Calculated properties

Within r2SCAN meta-GGA, Ba2ZnSi in Amm2 is found to have an ε1 at 633 nm of 5.0 and an ε″(633 nm) of 12. Within DFT (PBEsol), Mg2RuAl in P6_3/mmc is found to have a frequency of the lowest Γ-point optical mode (negative values denote imaginary frequencies) of 93.66 cm^-1. Within r2SCAN meta-GGA, PbB5O7F3 in Cmc2_1 is found to have a mean Pb on-site force constant of 102 N/m, a mean B on-site force constant of 591 N/m, a mean O on-site force constant of 456 N/m and a mean F on-site force constant of 199 N/m. MnPt6Al in P4/mmm was studied in r2SCAN meta-GGA, where its unscreened intraband plasma energy equals 5.51 eV, its unscreened plasma energy (minimum over polarisation directions) equals 5.34 eV, its lowest-energy plasmon equals 21.74 eV, its plasmonic quality factor −ε1/ε2 at 633 nm equals 0.01, its solar energy absorption of an opaque layer equals 37 % and its luminous transmittance of a 10 nm thick film equals 17 %.